DFT results

Crystal  Symmetry  System  Functional  Result
potassium barium osmium oxide K2BaOsO4  I-4m2, no. 119  -  r2SCAN  m* of holes parallel to the (001) plane 12 m₀; hole effective mass along the c axis 20 m₀
sodium tin oxide Na2SnO2  P-1, no. 2  -  r2SCAN+rVV10  calculated E_gap 1.7 eV
velikite (Cu2HgSnS4)  -  +1.5% biaxial strain in the (001) plane  r2SCAN  atomic volume 22 A^3/atom
Y6AsO12  R-3, no. 148  -  r2SCAN  density ρ 5.34 g/cm³
Hg2TeI  Ima2, no. 46  -  r2SCAN+rVV10  mean ε2 over 800–2500 nm (interband only, no Drude term) 1.0
ScVO4  Cmcm  electrons  r2SCAN with spin–orbit coupling  peak relaxation-time-normalized power factor at room temperature 6.0 ×10¹⁰ W/(m K² s); peak relaxation-time-normalized power factor at 600 K 18 ×10¹⁰ W/(m K² s); peak relaxation-time-normalized power factor at 900 K 27 ×10¹⁰ W/(m K² s)
magnesium nickel iridium boride Mg3Ni2Ir3B  P-62m, no. 189  -  r2SCAN  D(EF) 0.57 per eV per atom
Mn-Pd-Pt compound Mn3Pd12Pt  P4/mmm, no. 123  -  r2SCAN with spin–orbit coupling  spin part of the magnetisation 0.79 T